{"formula": "La8RuAg2", "sg": "C2/m", "xc": "r²SCAN", "states at the Fermi level [per eV per atom]": 1.07}